neptunium platinum germanide NpPt₂Ge₂ in I4/mmm
functional: MACE-MPA-0 (machine-learned potential)
remark: not the ground state
volume of the unit cell: 185.7 Å³
number of atoms in the cell: 10

intermetallic AlCu in P6̄m2
functional: EAM (force field)
remark: doubtful: it relaxed to a cell whose proportions differ from the given one's by over 8%
unit cell volume (2 atoms): 28.66 Å³

vanadium gallium silicide V₂Ga₃Si in Fdd2
functional: r2SCAN meta-GGA
cell volume V (48 atoms): 778.1 Å³

Sr2ZrNbO6 in P4/mmm
functional: DFT (PBE)
volume of the unit cell: 139.7 Å³
number of formula units Z: 1